Calculated properties

We ran r2SCAN on a BaSi/Ge (111) stack and found that its interface energy is -0.34 J/m². We ran r2SCAN on Ta3CN in R3m, No. 160 and found that its bulk modulus is 299 GPa. When K2(H6TeO6)(SeO4) in C2/c, No. 15 is calculated with r2SCAN, the electron mass (at 3° from c) is 0.67 m_e, the electron mass (at 3° from the normal to the bc plane) is 0.72 m_e and the electron mass (along b) is 0.75 m_e. When CsCaPSe4 in P2_1/m, No. 11 is calculated with r2SCAN+rVV10, the electron density of states mass is 0.69 m_e, the effective density of conduction states at 300 K is 1.4e+19 per cm³, the distance to the next conduction band is 0.26 eV, the hole mass is 1.5 m_e, the hole density of states mass is 3.9 m_e and the effective density of valence states at 300 K is 1.9e+20 per cm³.